Calculated properties

Al6Ga12Pd (R-3, #148) by r2SCAN meta-GGA -> CIELAB lightness L* 91, CIE a* 0.00, b* value 1, metric chroma C*ab 1
Ba3AgIn2 (Cmmm) by r2SCAN meta-GGA -> density of states at the Fermi energy 0.49 per eV per atom
VBi2O5 (Cmc2_1, #36) by DFT-LDA (remark: doubtful) -> V/N 14.7 Å³/atom
beta-MnB by PBEsol+SOC -> density of electronic states g(E) within roughly 0.2 eV on either side of the Fermi level 0.599 states/eV per atom, largest on-site spin moment 1.822 Bohr magnetons, largest orbital moment magnitude on any atom 0.014 Bohr magnetons
In2La2Ge2O (I4/mmm, #139), cell parameters taken from La2Y2Ge2O by r2SCAN meta-GGA -> C33 95.64 GPa, C44 21.87 GPa, Poisson's ratio (Voigt–Reuss–Hill average) 0.252, polycrystalline longitudinal sound velocity 3.867 km s⁻¹, transverse sound velocity vt of the polycrystalline aggregate 2.228 km s⁻¹, ΘD (elastic) 253.8 K
NiTiHf2 (P4/mmm, #123) by DFT (PBEsol) -> lowest Γ-point phonon frequency excluding acoustic modes (imaginary reported as negative) 86.82 1/cm
GaAlZn4O7 (P6_3/mmc, #194), (0001) plane strained biaxially by +1.5% by CHGNet 0.3.0+D3(BJ) (machine-learned potential) -> E_strain 4.294 meV per atom, mean in-plane normal stress in the tension-positive convention 3.795 GPa
CuAu-type In0.5Ga0.5As, (Sn_In + Zn_Ga) complex, long-range-ordered alloy by HSE06 hybrid DFT -> pair binding energy (Sn_In⁺ + Zn_Ga⁻ -> (Sn_In-Zn_Ga)⁰, > 0 is attractive) 0.28 eV
Zr3GeSi (Cmmm, #65) by r2SCAN meta-GGA -> net magnetic moment μ 0.00 μ_B/atom
CuMoTi2 (Fm-3m, #225) by r2SCAN meta-GGA -> density of electronic states g(E) within roughly 0.2 eV on either side of the Fermi level 0.764 states/eV per atom, average electron speed at the Fermi level 3.743 10⁵ m/s, free-carrier plasma energy averaged over all directions 4.611 eV, bulk resistivity × MFP, directional mean 9.310 10⁻¹⁶ Ω m²
IrLaGe2 (Cmcm, #63) by r2SCAN meta-GGA -> Fermi-level DOS projected onto La 5d orbitals (per eV per La atom) 0.53, Fermi-level DOS projected onto La 4f orbitals (per eV per La atom) 0.082, Fermi-level DOS projected onto Ir 5d orbitals (per eV per Ir atom) 0.42, Fermi-level DOS projected onto Ge 4s orbitals (per eV per Ge atom) 0.042, Fermi-level DOS projected onto Ge 4p orbitals (per eV per Ge atom) 0.29
Y3BO6 (Pnma), (110) surface by r2SCAN meta-GGA -> surface ionization potential (IP) 6.05 eV
AgSbTeO6 (P-31c, #163), 121Sb Mössbauer effect by r2SCAN meta-GGA -> antimony isomer shift referenced to InSb 7.57 mm/s, signed quadrupole coupling constant (QCC) of Sb -2.67 mm/s, zz component of the Sb electric-field-gradient tensor in its principal axis system 6.10 ×10²¹ V/m², Sb-site field-gradient asymmetry parameter 0.00
GeSn6C (P3m1, #156), (0001) plane strained biaxially by +1.2% by GFN1-xTB (tight binding) -> V/N 27.0 Å³/atom
GaTiIrO5 (Cc) by r2SCAN+U -> formation enthalpy -2.08 eV/atom
RuNi4Y2Ge3 (P-4m2, #115) by r2SCAN meta-GGA -> magnetisation μ0M 0.13 T, Fermi-level spin polarization 15 %
Ca2MgPAs (Cmc21), (100) surface, 8.4 Å film by HSE06 hybrid DFT -> theoretical minimum vertical band gap 1.206 eV
Pb4S2SeTe (P4mm, #99) by SCAN -> V/N 29.7 Å³/atom
NiCs3Cl7 (P4/mbm, #127) by r2SCAN+U+rVV10 -> electron DOS effective mass 14 m_e, conduction band effective density of states Nc at 300 K 1.3e+21 cm⁻³, energy of the next conduction band above the lowest one 0.00 eV, effective mass of holes 3.8 m_e, m*_DOS,h 16 m_e, valence band effective density of states Nv at 300 K 1.7e+21 cm⁻³
CsSbF6 (R-3, #148), point defect Mo_Sb by r2SCAN with HSE06 band edges -> zero-phonon line (ZPL) for hole capture at q = 0 4.18 eV, reorganisation energy λ for hole capture by a centre of charge 0 1.14 eV, average vibrational quantum for hole capture by a center of charge 0 65 meV, classical hole capture barrier from the configuration coordinate diagram (initial charge 0) 2.03 eV, emission maximum assuming radiative hole capture by a center of charge 0 3.04 eV, emission bandwidth at 300 K for hole capture by a center of charge 0 0.69 eV
PtSe2 (P6_3/mmc, #194) by HSE06 hybrid DFT (remark: doubtful: it includes the strain energy of another functional's geometry) -> E − E(P21/c) 450.8 meV per atom
K3NbSe4 (Pnma), Ti on Nb's site by r2SCAN+rVV10 with HSE06 band edges (remark: further charges may be stable) -> free-to-bound emission linewidth at 300 K (electron capture in charge state 0) 0.42 eV
FeRu4Ir4 (I4/mmm) by r2SCAN meta-GGA -> ħω_p 5.07 eV, square root of the mean-square Fermi velocity 3.81 ×10⁵ m/s, ρ·λ 8.23 ×10⁻¹⁶ Ω m², smallest principal plasma frequency 4.81 eV, max. plasma freq. 5.56 eV, ρ0λ along the best axis 6.89 ×10⁻¹⁶ Ω m²
Cu4ZrY (Pmmm, #47) by r2SCAN meta-GGA -> ε2 at 3 eV excluding the intraband (Drude) term 10, ε2 at 5 eV excluding the intraband (Drude) term 5.4
Pd3HfMg2 (P4/mmm, #123) by r2SCAN meta-GGA -> C11 138 GPa, C12 101 GPa, C13 91.1 GPa, C33 137 GPa, C44 48.7 GPa, C66 64.2 GPa
YZn on a hafnium oxide substrate by r2SCAN with HSE06 band edges (remark: a learned potential made the glass; doubtful) -> Schottky barrier to the valence band 4.64 eV
amorphous Ni0.76W0.12Si0.12 by r2SCAN meta-GGA (remark: a learned potential made the glass; some cells are partly ordered) -> vibrational specific heat (harmonic, T = 500 K) 0.344 J/g·K, vibrational specific heat (harmonic, T = 600 K) 0.348 J/g·K
AsTeSe3 (P2_1/m, #11) by r2SCAN+rVV10 -> formation enthalpy 0.01 eV/atom
hexagonal CdS, under uniaxial strain of +2% in the [0001] direction by DFT (PBEsol) -> theoretical Eg 1.02 eV; vs experiment: unstrained CdS (P63mc): band gap 2.42 eV (bulk)
Rb2KPbF8 (P2/m) by r2SCAN meta-GGA -> E_hull 50 meV per atom, atomization energy per atom 3.45 eV/atom, ρ 4.02 g/cm³, formation energy E_f calculated with spin–orbit coupling (SOC) -2.414 eV/atom
EuScGe (I4/mmm) by r2SCAN meta-GGA -> V/N 25.6 Å³/atom
Fe3Si (Fm-3m), -1.5% uniaxial strain along [111] by HSE06 hybrid DFT (remark: doubtful) -> E_strain -43.98 meV per atom, uniaxial stress (+ tensile, − compressive) 4.340 GPa